At the PET-OMat-S (machine-learned potential) level, orthorhombic TiCu2 in Cmcm shows a cell volume (12 atoms) of 161.5 Å³ and a volume per atom of 13.46 Å³. At the PBEsol level, trigonal Sc2AuGa3 in P3m1 shows a cell volume of 107.0 Å³ and a number of atoms in the cell of 6. According to r²SCAN, cubic Co2Zn3 in P4_132 has a cell volume (Z = 4) of 248.4 Å³ and a volume per atom of 12.42 Å³. At the PET-OMAD-S (machine-learned potential) level, tetragonal Ti3Ru2Cu in P4/mmm shows a cell volume of 84.64 Å³ and a number of atoms in the cell of 6. At the PET-MAD-S 1.6 (machine-learned potential) level, cubic RbHgCl3 in Pm-3m shows a cell volume of 148.0 Å³ and a number of atoms in the cell of 5. According to r²SCAN, orthorhombic RuPtCu2Al2 in Fmm2 has a cell volume (Z = 4) of 334.2 Å³. According to r²SCAN, tetragonal YTiRu2 in P4/mmm has a cell volume (4 atoms) of 67.36 Å³. At the r²SCAN+rVV10 level, orthorhombic KGdZnTe3 in Cmcm shows a cell volume (24 atoms) of 786.0 Å³. According to PBE, tetragonal CsOs2P2 in I4/mmm has a cell volume (Z = 2) of 231.8 Å³. At the HSE06+D3 level, I-copper tungsten sulfide shows a cell volume (Z = 2) of 282.0 Å³. At the r²SCAN level, orthorhombic Ca2Au2O3 in Ibam shows a cell volume of 917.3 Å³ and a number of formula units Z of 8. At the PET-OMat-S (machine-learned potential) level, tetragonal distrontium iridium tetroxide in I4/mmm shows a cell volume (Z = 2) of 199.4 Å³. At the optB86b-vdW level, sulvanite copper niobium selenide in P-43m shows a cell volume of 178.3 Å³ and a number of formula units Z of 1. At the PBEsol level, Li2MgC2O6 in R-3m shows a cell volume (hexagonal axes, 33 atoms) of 330.0 Å³. According to MACE-MPA-0 (machine-learned potential), tetragonal Ta3Mo in P4/mmm has a cell volume (Z = 1) of 69.90 Å³. According to PET-MAD-S 1.6 (machine-learned potential), trigonal FrCsAg2Te2 in P-3m1 has a cell volume of 231.9 Å³ and a number of formula units Z of 1.